Simulation summary

CoSiN2 (I-42d) by r2SCAN+rVV10 => volume of the unit cell 159.5 Å³, number of formula units Z 4
BaSr2Ga4 (Immm) by r2SCAN => unit cell volume (14 atoms) 424.2 Å³, volume per atom 30.30 Å³
Zn2RbBO3Cl2 (R32) by r2SCAN => unit cell volume (hexagonal axes) 586.3 Å³, number of atoms in the cell 27
Pd4SeS7 (R3) by r2SCAN => unit cell volume (hexagonal axes) 637.7 Å³, number of atoms in the cell 36
Sn2Zn3Se2Te3 (C2/m) by HISS (remark: doubtful: it relaxed to a cell whose proportions differ from the given one's by over 8%) => volume of the unit cell 529.0 Å³, number of formula units Z 2
Fe2SBr2 (Pnma) by r2SCAN+rVV10 => volume of the conventional unit cell 413.2 Å³, number of atoms in the cell 20
SnMg2GeAs3P (P1) by PBEsol => volume of the unit cell 202.7 Å³, number of atoms in the cell 8
TaNbCu2Si4 (P4mm) by HSE06 => unit cell volume 111.3 Å³, number of formula units Z 1
In2Ag3Mg4Sc (P4/mmm) by r2SCAN => unit cell volume 197.0 Å³, number of formula units Z 1
InPd2Gd (Immm) by HSE06 => unit cell volume (Z = 2) 158.5 Å³
Ag2SiSe3 (P21/c) by MACE-MPA-0 (machine-learned potential) => cell volume V (Z = 4) 603.2 Å³
Al2InN3 (P63mc) by SevenNet-l3i5 (machine-learned potential) => cell volume V 148.3 Å³, number of atoms in the cell 12
B4N4Te3 (P2) by r2SCAN => unit cell volume (Z = 1) 205.6 Å³
HfZrC2 (P4/mmm) by PET-OMAD-S (machine-learned potential) => conventional cell volume 49.95 Å³, number of formula units Z 1
Co4ZnMnS8 (F-43m) by PBE => unit cell volume 891.4 Å³, number of formula units Z 4
In2GeS (I-42d) by LDA => cell volume V 424.0 Å³, number of formula units Z 4, volume per atom 26.50 Å³